Computed values

Q: What does r2SCAN give for Al5Cu2Mg (space group Immm, no. 71)?
A: The volume of the conventional unit cell is 246.6 Å³, the number of formula units Z is 2 and the volume per atom is 15.41 Å³.

Task: estimate the rMS-RPBEl result for CoIrCeSi2 (space group I-4m2, no. 119).
Answer: volume of the conventional unit cell 158.1 Å³ and number of formula units Z 2

Q: What does r2SCAN give for K8Sb (space group I4/mmm, no. 139)?
A: The volume of the conventional unit cell is 1040 Å³ and the number of atoms in the cell is 18.

Q: What does MACE-MPA-0 (machine-learned potential) give for Hf2CSi (space group Imm2, no. 44)?
A: The volume of the conventional unit cell is 114.1 Å³ and the number of atoms in the cell is 8.